Computed values

ordered Sn0.125Ge0.875Te [R3m, #160]; r2SCAN+rVV10; average linear coefficient of thermal expansion (CTE) at 1000 K: 13.9 ppm/°C
ordered Ga0.5Al0.5N [P3m1, #156]; r²SCAN; average linear coefficient of thermal expansion (CTE) at 100 K: 0.4 ppm/°C; average linear coefficient of thermal expansion (CTE) at 200 K: 1.9 ppm/°C; average linear coefficient of thermal expansion (CTE) at 300 K: 3.4 ppm/°C; average linear coefficient of thermal expansion (CTE) at 400 K: 4.3 ppm/°C; average linear coefficient of thermal expansion (CTE) at 500 K: 4.8 ppm/°C; average linear coefficient of thermal expansion (CTE) at 700 K: 5.4 ppm/°C
GaO [P41212, #92]; r²SCAN; average linear coefficient of thermal expansion (CTE) at 100 K: -2.3 ppm/°C; average linear coefficient of thermal expansion (CTE) at 200 K: -1.1 ppm/°C; average linear coefficient of thermal expansion (CTE) at 300 K: 0.0 ppm/°C; average linear coefficient of thermal expansion (CTE) at 400 K: 0.7 ppm/°C; average linear coefficient of thermal expansion (CTE) at 500 K: 1.2 ppm/°C; average linear coefficient of thermal expansion (CTE) at 700 K: 1.6 ppm/°C
chalcopyrite-type ZnSiP2; r²SCAN; average linear coefficient of thermal expansion (CTE) at 100 K: 1.5 ppm/°C; average linear coefficient of thermal expansion (CTE) at 200 K: 4.1 ppm/°C; average linear coefficient of thermal expansion (CTE) at 300 K: 5.4 ppm/°C; average linear coefficient of thermal expansion (CTE) at 400 K: 6.0 ppm/°C; average linear coefficient of thermal expansion (CTE) at 500 K: 6.3 ppm/°C; average linear coefficient of thermal expansion (CTE) at 700 K: 6.6 ppm/°C [measured: linear thermal expansion coefficient 4.4 10⁻⁶/K (chalcopyrite, polycrystal, 298 K)]
bulk Janus 3R-MoSeS; r2SCAN+rVV10; average linear coefficient of thermal expansion (CTE) at 1000 K: 8.4 ppm/°C; average linear coefficient of thermal expansion (CTE) at 1300 K: 8.4 ppm/°C
inverse spinel Zn2SnO4 [Imma, #74]; r²SCAN; average linear coefficient of thermal expansion (CTE) at 100 K: 2.5 ppm/°C; average linear coefficient of thermal expansion (CTE) at 200 K: 5.6 ppm/°C; average linear coefficient of thermal expansion (CTE) at 300 K: 7.3 ppm/°C; average linear coefficient of thermal expansion (CTE) at 400 K: 8.1 ppm/°C; average linear coefficient of thermal expansion (CTE) at 500 K: 8.5 ppm/°C; average linear coefficient of thermal expansion (CTE) at 700 K: 8.9 ppm/°C
BaZn2Si2 [I4/mmm, #139]; r²SCAN; average linear coefficient of thermal expansion (CTE) at 100 K: 10.4 ppm/°C; average linear coefficient of thermal expansion (CTE) at 200 K: 14.3 ppm/°C; average linear coefficient of thermal expansion (CTE) at 300 K: 15.4 ppm/°C; average linear coefficient of thermal expansion (CTE) at 400 K: 15.8 ppm/°C; average linear coefficient of thermal expansion (CTE) at 500 K: 16.1 ppm/°C; average linear coefficient of thermal expansion (CTE) at 700 K: 16.3 ppm/°C
Rh2Al5 [P63/mmc]; r²SCAN; average linear coefficient of thermal expansion (CTE) at 100 K: 4.3 ppm/°C; average linear coefficient of thermal expansion (CTE) at 200 K: 7.5 ppm/°C; average linear coefficient of thermal expansion (CTE) at 300 K: 8.6 ppm/°C; average linear coefficient of thermal expansion (CTE) at 400 K: 9.0 ppm/°C; average linear coefficient of thermal expansion (CTE) at 500 K: 9.3 ppm/°C; average linear coefficient of thermal expansion (CTE) at 700 K: 9.5 ppm/°C